Al3Cs2F12Li [R-3m, No. 166] by PET-MAD corrected by r2SCAN, by classical dynamics (remark: an upper limit) => log10 tracer self-diffusion coefficient of fluorine at 800 K with no defects introduced (DFT-corrected force-field MD, value or upper bound) -8.36 cm²/s, log F-ion conductivity (or upper bound) of the defect-free crystal at 800 K -3.32 log₁₀ of S/cm